compound; symmetry; theory; remark; result
tetragonal V5Cr4Co; P4/mmm; r2SCAN; -; volume of the conventional unit cell (Z = 1) 124.8 Å³
tetragonal Sc4LiAg3; P4/mmm; PET-OMAD-S (machine-learned potential); -; conventional cell volume (8 atoms) 155.8 Å³
monoclinic InGa5N6; Cm; PBEsol; -; volume of the conventional unit cell (24 atoms) 288.0 Å³
monoclinic LiTi5N6; C2/m; PBEsol; -; "volume of the conventional unit cell 218.6 Å³; number of atoms in the cell 24"
monoclinic NbO(AsO4); P2_1/c; r2SCAN; -; "cell volume V 841.1 Å³; number of formula units Z 8"
GdNiSb; F-43m; r2SCAN; -; unit-cell volume (Z = 4) 259.0 Å³
Zr3Be2Ge2; Immm; r2SCAN; -; conventional cell volume (14 atoms) 229.5 Å³
Cs2Fe2AuO3; P63; r2SCAN; -; "cell volume V 380.5 Å³; number of atoms in the cell 16"
tetragonal V5Ge3; I4/mcm; revTPSS; -; "cell volume 429.8 Å³; number of atoms in the cell 32"
monoclinic MgHgS2; Cm; r2SCAN; -; "volume of the unit cell 177.4 Å³; number of formula units Z 2"
rhombohedral ScInGe2Sb2Te8; R3m; LDA; -; conventional cell volume (hexagonal axes, 42 atoms) 1205 Å³
orthorhombic KCrCl3; Pnma; r²SCAN+U; -; "cell volume 494.2 Å³; number of atoms in the cell 20"
pyrite-type stannic oxide; Pa-3; rigid-ion Morse (force field); -; "unit-cell volume 133.3 Å³; number of formula units Z 4; volume per atom 11.11 Å³"
LaMnGe; P4/nmm; r2SCAN; -; cell volume V (Z = 2) 137.3 Å³
C34H54Se2; P-1; r²SCAN+D3(BJ); doubtful: the cell isn't fully relaxed; unit cell volume (90 atoms) 739.0 Å³
Rb3LuBr6; R-3; PBEsol; -; cell volume V (hexagonal axes, Z = 3) 1176 Å³
rhombohedral MnPtF6; R-3; r2SCAN; not the ground state; "cell volume V (hexagonal axes, 24 atoms) 318.5 Å³; volume per atom 13.27 Å³"
KSeO2F; P21/m; HSE06; -; volume of the conventional unit cell (10 atoms) 194.1 Å³
C8H4N4S2; P21/c; r²SCAN+rVV10; -; unit cell volume (Z = 2) 415.8 Å³
orthorhombic Ba6Sr6Pb4SO3; Fmm2; PBE; -; unit cell volume (Z = 4) 2689 Å³
tetragonal Li2In5; P4/mmm; r2SCAN; -; conventional cell volume (7 atoms) 161.1 Å³
trigonal InGa3Se4; P3m1; PET-OMat-S+D3(BJ) (machine-learned potential); -; "unit cell volume 205.2 Å³; number of formula units Z 1"
hafnium zirconate; Pmn2_1; r2SCAN; -; unit cell volume (12 atoms) 119.4 Å³
orthorhombic AlVS4; I222; r²SCAN+rVV10; -; "unit cell volume (Z = 2) 293.2 Å³; volume per atom 24.43 Å³"